Q: What does r²SCAN+rVV10 give for C<sub>10</sub>H<sub>7</sub>NS [P-1]?
A: The absolute value of eQV_zz/h at the sulfur nucleus is 29.1 MHz and the maximum sulfur nuclear quadrupole resonance (NQR) frequency is 15.8 MHz.

Q: What does r²SCAN+D4 give for Li<sub>3</sub>SbTe<sub>3</sub> [P2<sub>1</sub>3]?
A: The D<sub>calc</sub> is 4.67 g/cm^3 and the energy above the lowest-energy combination of other phases is 110 meV per atom.

Q: What does GGA-PBEsol give for the Fe-Ru-Mn-Ni compound Fe<sub>2</sub>RuMn<sub>3</sub>Ni<sub>2</sub> [R3m] (remark: doubtful)?
A: The enthalpy of formation is 0.1 eV/atom.

Q: What does r²SCAN+rVV10 give for Ho3ScO6 [R-3] (remark: 4f moments left out)?
A: The net magnetic moment μ is 0.0 μB/atom.

Q: What does r²SCAN give for the (101) face of MnFe<sub>2</sub>F<sub>8</sub> (manganese iron fluoride) [I-42m] (4.3 Å film) (remark: not the ground state)?
A: The net magnetic moment μ is 1.4 μB/atom.

Q: What does MACE-MPA-0 (machine-learned potential) give for HfSe (hafnium selenide) [P6<sub>3</sub>/mmc]?
A: The cell volume per atom is 19 Å³/atom.

Q: What does r²SCAN give for Nb<sub>2</sub>Co<sub>2</sub>GeTi [Pmc2<sub>1</sub>]?
A: The D<sub>calc</sub> is 8.109 g/cm^3, the mean NN distance is 2.454 Å, the a-axis lattice constant is 3.744 Å, the unit-cell edge length b is 7.250 Å, the cell parameter along the c axis is 6.399 Å and the average distance from the Ti site to its 9 nearest neighbors is 2.577 Å.

Q: What does r²SCAN give for Li<sub>2</sub>CuO<sub>2</sub>F [C2/m]?
A: The theoretical minimum direct band gap is 1.24 eV.

Q: What does r²SCAN+U give for Na<sub>3</sub>Mg<sub>2</sub>NpO<sub>6</sub> (sodium magnesium neptunium oxide) [C2/m]?
A: The occupation n_6d per Np atom is 1.7, the occupied Np 6d band center relative to the valence band maximum is -4.37 eV, the occupation n_5f per Np atom is 3.7, the occupied Np 5f band center relative to the valence band maximum is -1.70 eV, the occupation n_2p per O atom is 5.1 and the occupied O 2p band center relative to the valence band maximum is -3.08 eV.

Task: estimate the r²SCAN+U and HSE06 result for MgMn<sub>2</sub>SnO<sub>6</sub> (magnesium manganese tin oxide) [R3].
Answer: 15 component of the elastic stiffness tensor in Voigt notation -1.1 GPa

Task: estimate the r²SCAN result for Cs2LiAgF6 [P-3m1].
Answer: E above hull 19 meV per atom, atomization energy per atom 3.47 eV/atom and D<sub>calc</sub> 4.60 g/cm^3

Task: estimate the HSE06 result for a C-on-O substitution in R-Nb<sub>2</sub>O<sub>5</sub> (site 2a at 0 0 0).
Answer: (4+/3+) charge transition level above the VBM 2.80 eV and (4+/3+) charge transition level below the CBM 1.02 eV